Computed values

FeN (space group #216) by DFT-r2SCAN -> cell volume (Z = 4) 87.52 Å³
sulvanite Cu3VS4 (space group #215) by DFT (LDA) -> cell volume (8 atoms) 144.2 Å³, volume per atom 18.02 Å³
heazlewoodite-type Ni3Se2 by DFT-r2SCAN -> unit cell volume (hexagonal axes) 222.8 Å³, number of atoms in the cell 15, volume per atom 14.85 Å³
Ti2Mo2C3N (space group R-3m) by DFT-r2SCAN -> cell volume (hexagonal axes) 241.7 Å³, number of formula units Z 3